Computed values

According to r2SCAN+rVV10 shifted to the HSE06 gap, C13H13N in P21, No. 4 has an energy at which direct absorption first reaches 1 per micrometre of 4.11 eV, a calculated optical absorption onset relative to E_g of 0.06 eV, an energy at which direct absorption first reaches 10 per micrometre of 4.11 eV, a direct-transition absorption coefficient α(589 nm) of 0.00 per μm and an ideal PCE at 0.5 μm absorber thickness (direct transitions only) of 0.0 %.
According to r2SCAN shifted to the HSE06 gap with spin–orbit coupling, Bi3O7P in C2/m, No. 12 has an energy at which direct absorption first reaches 1 per micrometre of 3.32 eV, a calculated optical absorption onset relative to E_g of 0.28 eV, an energy at which direct absorption first reaches 10 per micrometre of 4.18 eV, a direct-transition absorption coefficient α(589 nm) of 0.00 per μm and an ideal PCE at 0.5 μm absorber thickness (direct transitions only) of 1.9 %.
According to r2SCAN shifted to the HSE06 gap, BCs2KO3 in C2, No. 5 has an energy at which direct absorption first reaches 1 per micrometre of 4.84 eV, a calculated optical absorption onset relative to E_g of 0.81 eV, an energy at which direct absorption first reaches 10 per micrometre of 5.57 eV, a direct-transition absorption coefficient α(589 nm) of 0.00 per μm and an ideal PCE at 0.5 μm absorber thickness (direct transitions only) of 0.0 %.
According to r2SCAN shifted to the HSE06 gap, Ca2H2O6S in C2/c, No. 15 has an energy at which direct absorption first reaches 1 per micrometre of 7.30 eV, a calculated optical absorption onset relative to E_g of 0.23 eV, an energy at which direct absorption first reaches 10 per micrometre of 8.55 eV, a direct-transition absorption coefficient α(589 nm) of 0.00 per μm and an ideal PCE at 0.5 μm absorber thickness (direct transitions only) of 0.0 %.
According to r2SCAN+rVV10 shifted to the HSE06 gap, C14H11NO4S in P-1 has an energy at which direct absorption first reaches 1 per micrometre of 4.31 eV, a calculated optical absorption onset relative to E_g of 0.99 eV, an energy at which direct absorption first reaches 10 per micrometre of 4.69 eV, a direct-transition absorption coefficient α(589 nm) of 0.00 per μm and an ideal PCE at 0.5 μm absorber thickness (direct transitions only) of 0.4 %.
According to r2SCAN+rVV10 shifted to the HSE06 gap, C6H2Br2N2O in P212121, No. 19 has an energy at which direct absorption first reaches 1 per micrometre of 2.81 eV, a calculated optical absorption onset relative to E_g of 0.10 eV, an energy at which direct absorption first reaches 10 per micrometre of 2.82 eV, a direct-transition absorption coefficient α(589 nm) of 0.00 per μm and an ideal PCE at 0.5 μm absorber thickness (direct transitions only) of 6.1 %.
At the r2SCAN shifted to the HSE06 gap level, Na2O3S in P-3, No. 147 shows an energy at which direct absorption first reaches 1 per micrometre of 6.73 eV, a calculated optical absorption onset relative to E_g of 0.28 eV, an energy at which direct absorption first reaches 10 per micrometre of 6.89 eV, a direct-transition absorption coefficient α(589 nm) of 0.00 per μm and an ideal PCE at 0.5 μm absorber thickness (direct transitions only) of 0.0 %.
At the r2SCAN shifted to the HSE06 gap level, CsTaV2O8 in P21/m shows an energy at which direct absorption first reaches 1 per micrometre of 4.35 eV, a calculated optical absorption onset relative to E_g of 0.13 eV, an energy at which direct absorption first reaches 10 per micrometre of 4.65 eV, a direct-transition absorption coefficient α(589 nm) of 0.00 per μm and an ideal PCE at 0.5 μm absorber thickness (direct transitions only) of 0.0 %.